- Cs2AuAs [P3121]: r²SCAN net magnetic moment 0.00 μB per formula unit
- CrTiHfN3 [P3m1]: LAK (remark: another spin order may be lower) magnetic moment 2.13 μB per formula unit
- Cu5Hg4Si [Cmmm]: r²SCAN magnetic moment per formula unit 0.00 μB
- Ag3CuRu2 [Amm2]: GGA-PBEsol net moment per formula unit 0.00 μB